DFT results

Ba$_9$Ge$_4$O in I4/m
functional: r2SCAN
mean Bader basin volume (Ba): 32.0 Å³
mean Bader basin volume (Ge): 51.0 Å³
mean Bader basin volume (O): 16.6 Å³

Ti$_3$Sn in Pm$\bar{3}$m, -1.6% biaxial strain in the (001) plane
functional: HSE06
lowest optical phonon at the zone centre (negative if imaginary): 101.5 cm⁻¹

Ag2SbS3 in Imm2
functional: r2SCAN
lowest optical phonon at the zone centre (negative if imaginary): 36.39 cm⁻¹

TiTa$_2$Nb in P4/mmm
functional: r2SCAN
nearest neighbours (Ta–Nb): 2.85 Å
nearest neighbours (Ti–Ta): 2.85 Å

BaB$_2$S$_4$ in Cc, neutral S vacancy defect ($\mathrm{Vac_{S}}$), site 4a at 0.48 0.14 0.4, S-rich
functional: r2SCAN
defect formation energy: 2.25 eV

BaTi2O5 in C2, (100) surface, ending in O over Ba, from the bulk band edges
functional: HSE06
surface electron affinity: 3.27 eV

In$_4$AlPAs$_4$ in R3m, -1% uniaxial strain along [11-20]
functional: HSE06
lowest optical phonon at the zone centre (negative if imaginary): 35.86 cm⁻¹

Cs$_3$SiF$_7$ in P4/mbm
functional: r²SCAN with spin–orbit coupling
r2SCAN gap with the coupling: 6.75 eV

Ac2HgF8 in C2/m
functional: r2SCAN
electrons per atom (filled shells, F 2p): 5.6
band centre from the valence band top (filled shells, F 2p): -1.80 eV

LaY$_2$In in I$\bar{4}$m2
functional: r2SCAN
volume: 30.4 Å³/atom

LaPtSn$_2$ in Immm
functional: r²SCAN+rVV10
net moment: 0.00 μB/atom

Y$_2$Mo$_2$Si$_2$C in C2/m
functional: r2SCAN
volume: 17.6 Å³/atom

C18H20O4 in P-1
functional: r²SCAN+rVV10
electron mass (at 7° from a): 1.2 m_e
electron mass (at 16° from b): 1.8 m_e
electron mass (at 9° from the normal to the ab plane): 2.9 m_e

Mo2Ru7Co in P3m1
functional: r2SCAN
density of states within about 0.2 eV of the Fermi level: 0.905 states/eV per atom
spin polarisation near the Fermi level: -3.49 %
largest spin moment on one atom: 1.577 μB

MnCo in Imma
functional: r2SCAN
permittivity at 633 nm (ε1): 3.8
permittivity at 633 nm (ε2): 16

Ba2La2NiTe2O12 in R-3
functional: r²SCAN+U
electron density of states mass: 2.6 m_e
effective density of conduction states at 300 K: 1.1e+20 per cm³
distance to the next conduction band of its spin: 0.13 eV
hole mass: 5.4 m_e
hole density of states mass: 5.3 m_e
effective density of valence states at 300 K: 3.1e+20 per cm³

NbFeGe in Amm2, (010) slab, terminated by NbFeGe over Fe and, on the other side, terminated by Fe over Ge
functional: r2SCAN
mean surface energy: 2.24 J/m²
mean tensile surface stress averaged over directions: 2.9 N/m

Li$_3$AgAt$_4$ in I$\bar{4}$2m
functional: HSE06
computed band gap: 3.28 eV

TlFe2S2 in Cmcm
functional: r2SCAN
elastic constant (C44): 16.2 GPa
elastic constant (C55): 23.2 GPa
elastic constant (C66): 17.2 GPa

Cs4NpPu3Se8 in R-3m
functional: r²SCAN+rVV10
cohesive energy: 4.36 eV/atom
density: 6.56 g/cm³

ZnPSeS2 in C2/m, electrons
functional: r²SCAN with spin–orbit coupling
highest power factor over relaxation time (300 K): 11 ×10¹⁰ W/(m K² s)
highest power factor over relaxation time (600 K): 36 ×10¹⁰ W/(m K² s)
highest power factor over relaxation time (900 K): 63 ×10¹⁰ W/(m K² s)

NiSn$_6$Bi in C2/m
functional: r2SCAN
nearest neighbours (Ni–Sn): 2.52 Å
nearest neighbours (Sn–Sn): 2.94 Å
nearest neighbours (Sn–Bi): 3.05 Å

Im-3m Nb(110) on P63/m Si3N4(10-10)
functional: r²SCAN+rVV10 with HSE06 band edges
remark: this method failed a lab check: a barrier's change between two metals on one substrate
electron barrier: 3.06 eV
hole barrier: 2.73 eV

YAlSe$_3$ in Cm
functional: r²SCAN+rVV10
electron mass (along b): 0.28 m_e
electron mass (at 8° from c): 2.2 m_e
electron mass (at 8° from the normal to the bc plane): 14 m_e

Sc2GeO5 in C2/c, electrons
functional: HSE06 with spin–orbit coupling
Seebeck coefficient at 600 K (doping 1e+18 per cm³): -547 μV/K
Seebeck coefficient at 600 K (doping 1e+19 per cm³): -351 μV/K
Seebeck coefficient at 600 K (doping 1e+20 per cm³): -169 μV/K

MoF5 in C2/c
functional: r²SCAN+U+rVV10
computed band gap: 1.46 eV

K3Ca2NpO6 in C2/m, 237Np Mössbauer spectrum
functional: r2SCAN
isomer shift against NpAl2 (Np): -36 mm/s

Ag2MnAuCl8 in P-1
functional: r²SCAN+U
mean spins with what they induce (Mn): 4 μB

Ba$_2$SiS$_2$Se$_2$ in P2$_1$/m
functional: BEEF-vdW
volume: 29.9 Å³/atom

CoSn2 in I4/mcm, (110) surface, ending in 2 Sn over Sn
functional: r2SCAN
work function: 4.42 eV

Pb$_5$S$_2$Se$_2$Te in R3m, -2% uniaxial strain along [0001]
functional: r2SCAN
energy relative to the unstrained cell: 1.763 meV/atom
uniaxial stress, positive in tension: -0.941 GPa

La$_3$Au$_2$Si$_4$ in C2/m, (001) slab, 8.3 Å film
functional: HSE12
density of states within about 0.2 eV of the Fermi level: 0.353 states/eV per atom